First-principles data

intermetallic Ca3Rh in P63/m; r2SCAN; real part of the relative permittivity at 633 nm -3.5; optical dielectric constant (imaginary part, 633 nm) 9.8
intermetallic WPtCu in P4/nmm; r2SCAN; real part of the relative permittivity at 633 nm -2.4; optical dielectric constant (imaginary part, 633 nm) 35
barium gold tin antimonide Ba2Au4SnSb3 in P-4m2; r2SCAN+rVV10; real part of the relative permittivity at 633 nm 3.3; optical dielectric constant (imaginary part, 633 nm) 16
intermetallic CaHfAu2 in P4/mmm; r2SCAN; real part of the relative permittivity at 633 nm -1.5; optical dielectric constant (imaginary part, 633 nm) 12
intermetallic Ca2IrPtSn4 in Amm2; r2SCAN; real part of the relative permittivity at 633 nm 3.6; optical dielectric constant (imaginary part, 633 nm) 17
C1 La4 O2 S1 in P2/m; r2SCAN; real part of the relative permittivity at 633 nm -0.20; optical dielectric constant (imaginary part, 633 nm) 4.2
intermetallic Sr4Pd3Bi8 in P-4m2; r2SCAN+rVV10; real part of the relative permittivity at 633 nm -7.1; optical dielectric constant (imaginary part, 633 nm) 6.4
intermetallic Mg3In2Al in Cmmm; r2SCAN; real part of the relative permittivity at 633 nm -32; optical dielectric constant (imaginary part, 633 nm) 35